At the PBE with spin-orbit coupling, by independent particles and with the shift to HSE06's gap, at long wavelengths level, chalcopyrite InGaP2 [I-42d] (gap: HSE06, wavelength: 1550, thickness: 500) shows a zero-frequency IPA refractive index n(0) including spin–orbit interaction of 3.07 and a Δn(ω→0) (IPA+SOC) of 0.021.
At the PBE with spin-orbit coupling, by independent particles and with the shift to HSE06's gap, at long wavelengths level, BiTeI [P3m1] (gap: HSE06, wavelength: 589, thickness: 500) shows a zero-frequency IPA refractive index n(0) including spin–orbit interaction of 4.01 and a Δn(ω→0) (IPA+SOC) of 0.733.